[DFT-r2SCAN] La2Ni3P (space group Fmmm): mean Bader atomic volume of lanthanum = 21.3 Å3, mean Bader atomic volume of nickel = 17.2 Å3, mean Bader atomic volume of phosphorus = 20.8 Å3
[r2SCAN+rVV10] triclinic C7H9ClN4O (space group P-1, #2): mean Bader atomic volume of carbon = 7.6 Å3, mean Bader atomic volume of hydrogen = 4.7 Å3, mean Bader atomic volume of oxygen = 17.0 Å3, mean Bader atomic volume of nitrogen = 13.8 Å3, mean Bader atomic volume of chlorine = 34.8 Å3
[DFT-r2SCAN] cubic YRhIrIn (space group F-43m, #216): mean Bader atomic volume of yttrium = 13.0 Å3, mean Bader atomic volume of rhodium = 19.8 Å3, mean Bader atomic volume of iridium = 23.3 Å3, mean Bader atomic volume of indium = 16.3 Å3
[DFT-r2SCAN] tetragonal Na2MnAlS4 (space group I-4, #82): mean Bader atomic volume of sodium = 10.0 Å3, mean Bader atomic volume of manganese = 12.7 Å3, mean Bader atomic volume of aluminum = 5.2 Å3, mean Bader atomic volume of sulfur = 33.6 Å3
[DFT-r2SCAN] Pd3PtSi4 (space group Pm): mean Bader atomic volume of palladium = 16.7 Å3, mean Bader atomic volume of platinum = 20.0 Å3, mean Bader atomic volume of silicon = 12.1 Å3
[r2SCAN+rVV10] Rb4GeSiSe6 (space group Cm): mean Bader atomic volume of rubidium = 29.6 Å3, mean Bader atomic volume of germanium = 16.0 Å3, mean Bader atomic volume of silicon = 8.7 Å3, mean Bader atomic volume of selenium = 42.4 Å3
[DFT-r2SCAN] hexagonal ZrNb6Sn6 (space group P6/mmm, #191): mean Bader atomic volume of zirconium = 17.8 Å3, mean Bader atomic volume of niobium = 17.0 Å3, mean Bader atomic volume of tin = 25.6 Å3
[DFT-r2SCAN] Zr6MnAg (space group I4/mmm): mean Bader atomic volume of zirconium = 20.8 Å3, mean Bader atomic volume of manganese = 21.1 Å3, mean Bader atomic volume of silver = 23.7 Å3
[DFT-r2SCAN] orthorhombic ZrFeZn (space group Imma, #74): mean Bader atomic volume of zirconium = 15.8 Å3, mean Bader atomic volume of iron = 15.9 Å3, mean Bader atomic volume of zinc = 15.8 Å3
[DFT-r2SCAN] tetragonal YbMn2Si2 (space group I4/mmm, #139): mean Bader atomic volume of ytterbium = 15.5 Å3, mean Bader atomic volume of manganese = 13.7 Å3, mean Bader atomic volume of silicon = 20.3 Å3
[DFT-r2SCAN] triclinic Cs2Mo4O13 (space group P-1, #2): mean Bader atomic volume of cesium = 36.4 Å3, mean Bader atomic volume of molybdenum = 9.4 Å3, mean Bader atomic volume of oxygen = 16.4 Å3
[DFT-r2SCAN] tetragonal ZrRh2Pd (space group P4/mmm, #123): mean Bader atomic volume of zirconium = 12.0 Å3, mean Bader atomic volume of rhodium = 16.7 Å3, mean Bader atomic volume of palladium = 16.3 Å3
[r2SCAN+rVV10] triclinic C8H16Ba2O14 (space group P-1, #2): mean Bader atomic volume of barium = 23.9 Å3, mean Bader atomic volume of hydrogen = 2.9 Å3, mean Bader atomic volume of carbon = 6.3 Å3, mean Bader atomic volume of oxygen = 17.1 Å3
[DFT-r2SCAN] dhcp FeH: mean Bader atomic volume of iron = 10.1 Å3, mean Bader atomic volume of hydrogen = 3.6 Å3
[DFT-r2SCAN] orthorhombic FeNiPd14 (space group Amm2, #38): mean Bader atomic volume of iron = 10.7 Å3, mean Bader atomic volume of nickel = 11.4 Å3, mean Bader atomic volume of palladium = 15.2 Å3
[DFT-r2SCAN] hexagonal Sr2PtAl3 (space group P63/mmc, #194): mean Bader atomic volume of strontium = 18.9 Å3, mean Bader atomic volume of platinum = 37.2 Å3, mean Bader atomic volume of aluminum = 19.2 Å3
[r2SCAN+U] monoclinic Ba2AgCo3F12 (space group C2/m, #12): mean Bader atomic volume of silver = 18.1 Å3, mean Bader atomic volume of barium = 25.2 Å3, mean Bader atomic volume of cobalt = 8.6 Å3, mean Bader atomic volume of fluorine = 13.2 Å3
[DFT-r2SCAN] monoclinic Zr4C2O (space group C2/m, #12): mean Bader atomic volume of zirconium = 15.6 Å3, mean Bader atomic volume of carbon = 13.8 Å3, mean Bader atomic volume of oxygen = 11.6 Å3
[r2SCAN+rVV10] orthorhombic Ba2In5As5 (space group Pnma, #62): mean Bader atomic volume of barium = 28.3 Å3, mean Bader atomic volume of indium = 23.9 Å3, mean Bader atomic volume of arsenic = 32.7 Å3
[r2SCAN+rVV10] monoclinic Fr4Sb2Se5 (space group Cm, #8): mean Bader atomic volume of francium = 44.5 Å3, mean Bader atomic volume of antimony = 36.2 Å3, mean Bader atomic volume of selenium = 43.1 Å3
[DFT-r2SCAN] orthorhombic CaRhAu (space group Imma, #74): mean Bader atomic volume of calcium = 13.4 Å3, mean Bader atomic volume of rhodium = 21.1 Å3, mean Bader atomic volume of gold = 23.1 Å3
[r2SCAN+rVV10] monoclinic C6H18Cl2N2O2Zn (space group P21, #4): mean Bader atomic volume of nitrogen = 6.4 Å3, mean Bader atomic volume of hydrogen = 6.2 Å3, mean Bader atomic volume of zinc = 11.5 Å3, mean Bader atomic volume of carbon = 9.5 Å3, mean Bader atomic volume of oxygen = 15.0 Å3, mean Bader atomic volume of chlorine = 33.3 Å3
[DFT-r2SCAN] WTeO6 (space group P21/c): mean Bader atomic volume of tungsten = 8.5 Å3, mean Bader atomic volume of tellurium = 8.0 Å3, mean Bader atomic volume of oxygen = 13.7 Å3
[DFT-r2SCAN] γ-Ca2SiO4 (space group Pnma, #62): mean Bader atomic volume of calcium = 12.2 Å3, mean Bader atomic volume of silicon = 2.9 Å3, mean Bader atomic volume of oxygen = 17.2 Å3
[DFT-r2SCAN] tetragonal Ti2RhGa2 (space group P4/mbm, #127): mean Bader atomic volume of titanium = 11.0 Å3, mean Bader atomic volume of rhodium = 21.5 Å3, mean Bader atomic volume of gallium = 16.8 Å3
[r2SCAN+rVV10] monoclinic SeBrCl3 (space group Cc, #9): mean Bader atomic volume of selenium = 14.6 Å3, mean Bader atomic volume of bromine = 34.0 Å3, mean Bader atomic volume of chlorine = 29.2 Å3
[DFT-r2SCAN] tetragonal Hf2WSi2 (space group P4/mbm, #127): mean Bader atomic volume of hafnium = 13.4 Å3, mean Bader atomic volume of tungsten = 20.5 Å3, mean Bader atomic volume of silicon = 17.6 Å3
[DFT-r2SCAN] rhombohedral Hf2GeAs (space group R-3m, #166): mean Bader atomic volume of hafnium = 14.4 Å3, mean Bader atomic volume of germanium = 24.9 Å3, mean Bader atomic volume of arsenic = 25.5 Å3
[DFT-r2SCAN] tetragonal Mn2Fe3Ge (space group I41/amd, #141): mean Bader atomic volume of manganese = 11.5 Å3, mean Bader atomic volume of iron = 12.0 Å3, mean Bader atomic volume of germanium = 15.1 Å3
[DFT-r2SCAN] TlHgO(PO4) (space group C2/c): mean Bader atomic volume of thallium = 15.4 Å3, mean Bader atomic volume of mercury = 19.8 Å3, mean Bader atomic volume of phosphorus = 2.9 Å3, mean Bader atomic volume of oxygen = 14.5 Å3
[r2SCAN+rVV10] hexagonal ZrTeS (space group P63mc, #186): mean Bader atomic volume of zirconium = 13.7 Å3, mean Bader atomic volume of tellurium = 38.2 Å3, mean Bader atomic volume of sulfur = 29.8 Å3
[DFT-r2SCAN] Sc6As3TeS2 (space group C2/m): mean Bader atomic volume of scandium = 11.2 Å3, mean Bader atomic volume of arsenic = 29.8 Å3, mean Bader atomic volume of tellurium = 34.0 Å3, mean Bader atomic volume of sulfur = 27.2 Å3